First-principles data

r2SCAN+rVV10 predicts that Ag2BeSiTe4 in I-4 (at 300 K) has a median free path of the heat carriers of 40 nm, a median heat-carrier speed of 1.6 km/s and a median phonon scattering time for heat-carrying modes of 20 ps.
r²SCAN gives Al2Ca3Ge2 in C2/m a R(450 nm) of 45 %, a R(550 nm) of 42 %, a R(633 nm) of 47 % and a R(650 nm) of 48 %.
r²SCAN gives In4PdSr in Cmcm a magnetic moment per atom of 0.00 Bohr magnetons per atom.
r²SCAN predicts that Y8Ge5Se in I-4 (remark: metallic, and in good metals electrons carry most of the heat) has a B/G ratio of 1.98, a longitudinal sound velocity of 4.61 km/s, a S-wave velocity V_S of 2.53 km/s, an average elastic wave velocity v_m of 2.82 km/s, a Debye temperature T_D of 290 K and a κ_ph,min of 0.64 W/m-K.
r²SCAN gives Zr2Zn2C in R-3m a mean Bader atomic volume of zirconium of 14.8 Å³, a mean Bader atomic volume of zinc of 19.6 Å³ and a mean Bader atomic volume of carbon of 14.0 Å³.
r²SCAN gives NiTi2P in P2_1/m a closest Ni–P contact distance of 2.24 angstrom, a closest Ti–Ni contact distance of 2.50 angstrom and a closest Ti–P contact distance of 2.53 angstrom.
r²SCAN predicts that Ni6BP2 in P-62m has a modulus of rigidity (G) of 95.0 GPa, a Young's modulus E of 251 GPa, a Poisson's coefficient ν of 0.32, a mass per unit volume of 7.86 g cm⁻³, a B of 230 GPa and a universal anisotropic index of 0.47.
r²SCAN gives GaIn2TlF6 in R-3 an E_hull of 42 meV atom⁻¹, a crystal binding energy relative to isolated atoms of 3.79 eV per atom, a mass per unit volume of 5.76 g cm⁻³ and a ΔE_f with SOC of -2.267 eV per atom.
r2SCAN+D3(BJ) predicts that Zn3Sn2CaO6 in P4mm has a mass per unit volume of 5.051 g cm⁻³, a nearest-neighbor distance averaged over all atoms of 2.084 angstrom, an a-axis lattice constant of 3.896 angstrom, a unit-cell edge length c of 12.34 angstrom and an average nearest-neighbor distance at the 4-coordinate Ca site of 2.219 angstrom.
r²SCAN predicts that ordered SrGa1.5Al0.5 in Fmmm has a CIELAB lightness L* of 69, a color coordinate a* of 17, a CIELAB b* of 3 and a chroma (C*_ab) of 17.
r²SCAN gives La2NiPdSb2 in P-6m2 a principal EFG component V_zz at the La site of -1.64 ×10²¹ V/m², a η of the EFG at La of 0.00, an unsigned quadrupole coupling constant (QCC) of La of 8.16 MHz, a highest ν_NQR(La) of 1.75 MHz, a principal EFG component V_zz at the Ni site of 3.77 ×10²¹ V/m² and a η of the EFG at Ni of 0.00.
r²SCAN gives Au2Cu4Pd3 in C2/m an optical dielectric constant (real part, 633 nm) of -9.1 and an imaginary permittivity ε″ at 633 nm of 17.
r²SCAN gives Li2La2Ge3 in Cmcm an interband contribution to ε_2 at 3 eV of 17 and an interband contribution to ε_2 at 5 eV of 9.1.
r2SCAN + spin-orbit coupling predicts that free holes in AuLaSrS3 in Cmcm has a S at carrier concentration 1e+18 cm⁻³ and T = 600 K of 683 μV K⁻¹, a S at carrier concentration 1e+19 cm⁻³ and T = 600 K of 486 μV K⁻¹, a S at carrier concentration 1e+20 cm⁻³ and T = 600 K of 296 μV K⁻¹ and a S at carrier concentration 1e+21 cm⁻³ and T = 600 K of 141 μV K⁻¹.
HSE06 + spin-orbit coupling predicts that holes in Ba3SrSi8O8N8 in P1 has a S at carrier concentration 1e+18 cm⁻³ and T = 600 K of 678 μV K⁻¹, a S at carrier concentration 1e+19 cm⁻³ and T = 600 K of 480 μV K⁻¹, a S at carrier concentration 1e+20 cm⁻³ and T = 600 K of 285 μV K⁻¹ and a S at carrier concentration 1e+21 cm⁻³ and T = 600 K of 120 μV K⁻¹.
r²SCAN gives Ce2PS in I41/amd a wavelength at the reflectance minimum of 720 nm and a reflectivity at the dip wavelength of 18 %.
r2SCAN with HSE06 band edges gives Al replacing Be (Al_Be) in BeZn2O3 in Imm2 (remark: further charges may be stable) a (+1/0) thermodynamic transition level above the valence band edge of 3.52 eV and a donor ionization energy (+1/0) of 0.06 eV.
HSE06+BSE gives CoCaLiH6 in F-43m (+2% biaxial strain in the (110) plane, other dimensions held) an index of refraction n at a wavelength of 589 nm accounting for electron-hole attraction of 2.029.
HSE06+D3 predicts that PbB2Se4 in I422 has an E_f of -0.30 eV per atom.
HSE06+D3(BJ) gives Sb2S2Se in R-3m (at 4.5 GPa) a volume per atom of 22.0 Å^3/atom.
r²SCAN gives CdAg2GeS4 in I-42m a single-axis rms displacement u_rms (Ag, 0 K) of 0.058 angstrom, a single-axis rms displacement u_rms (Cd, 0 K) of 0.048 angstrom, a single-axis rms displacement u_rms (Ge, 0 K) of 0.042 angstrom and a single-axis rms displacement u_rms (S, 0 K) of 0.055 angstrom.
r2SCAN + spin-orbit coupling predicts that electrons in LaInO3 in Imma has a maximum PF/τ at room temperature of 2.9 ×10¹⁰ W/(m K² s), a maximum PF/τ at 600 K of 7.9 ×10¹⁰ W/(m K² s) and a maximum PF/τ at 900 K of 14 ×10¹⁰ W/(m K² s).
r2SCAN+rVV10 predicts that LiAt·H2O in Pmma has a volume per atom of 16.3 Å^3/atom.
HSE gives C on Al's site next to interstitial H in α-Al2O3 in R-3c (remark: C_Al–H_i(+2) may not be converged) a pair binding energy (isolated defects minus complex) for C_Al^{+1} + H_i^{+1} ⇌ (C_Al-H_i)^{+2} of 1.18 eV.
r2SCAN+rVV10 with HSE06 band edges predicts that a β-Mo2N(001)/tetragonal InGaAs2(001) [zincblende (100)] stack (remark: this method failed a lab check: a barrier's change between two metals on one substrate) has a Schottky barrier to the conduction band of 0.247 eV and a Schottky barrier to the valence band of 0.312 eV.
r²SCAN gives Sn2AlAu5 in C2/m an optical dielectric constant (real part, 633 nm) of -23 and an imaginary permittivity ε″ at 633 nm of 19.
HSE gives CsO in Cmce a calculated energy gap of 3.29 eV.
r²SCAN gives TlYAs2O8 in I-4m2 an energy spacing of the two uppermost valence bands of 0.05 eV.
r²SCAN gives TiAs2O7 in P21/c a mean Bader atomic volume of titanium of 6.8 Å³, a mean Bader atomic volume of arsenic of 7.7 Å³ and a mean Bader atomic volume of oxygen of 16.0 Å³.
r²SCAN gives Ga2In6Ba in P4/mmm a ħω_p of 5.51 eV, a Fermi-surface rms average of v_F of 8.09 ×10⁵ m/s, a ρλ of 14.0 ×10⁻¹⁶ Ω m², a ħω_p,min of 4.31 eV, a ħω_p (max) of 6.02 eV and a ρλ product along the best axis of 11.9 ×10⁻¹⁶ Ω m².
r²SCAN gives TlRhC2O6 in R-3 an E_hull of 0.0 meV atom⁻¹, a crystal binding energy relative to isolated atoms of 5.21 eV per atom, a mass per unit volume of 5.51 g cm⁻³ and a ΔE_f with SOC of -1.214 eV per atom.
r²SCAN predicts that Ca4PdAu2 in R-3m has an E_f of -0.69 eV per atom.